Q: What does DFT (LDA) give for Cs2ReF6 (space group P-3m1) (remark: other calculations of this phase find no net moment)?
A: The magnetic moment is 3.00 μB per formula unit.